Crystal, Symmetry, Method, Spectral width of the hyperbolic regime [eV], Mean imaginary part of the interband dielectric function from 800 to 2500 nm
Cu3Mg2Sc3, No. 71, r2SCAN, 0.00, 27
SnZn2Mg5, No. 140, r2SCAN, 0.00, 64